According to MACE-MPA-0 (machine-learned potential), Cu5Zn2Al (I4/mmm, tetragonal) has a cell volume of 203.9 Å³ and a number of atoms in the cell of 16.